Task: estimate the DFT-HSE06 result for tetragonal CaCuF$_4$ in I4/mcm.
Answer: calculated least direct gap 5.69 eV

Task: estimate the HSE06 + SOC result for n-type carriers in chalcopyrite BeSiAs$_2$ in I-42d.
Answer: Seebeck coefficient at 900 K (doping 1e+18 per cm³) -647 μV/K, Seebeck coefficient at 900 K (doping 1e+19 per cm³) -449 μV/K, Seebeck coefficient at 900 K (doping 1e+20 per cm³) -258 μV/K and Seebeck coefficient at 900 K (doping 1e+21 per cm³) -104 μV/K

Q: What does r2SCAN+rVV10 give for Ba2SrScO6 in Fm-3m (at 4 GPa)?
A: The density of states within about 0.2 eV of the Fermi level is 1.474 states/eV per atom.

Q: What does DFT-r2SCAN give for orthorhombic ordered PtSe$_{0.5}$S$_{0.5}$ in Fmmm (-1.5% uniaxial deformation along [100])?
A: The lowest optical phonon at the zone centre (negative if imaginary) is 75.70 cm⁻¹.